First-principles data

According to r²SCAN, SrCaO4 [C2] has a bulk modulus of 87 GPa.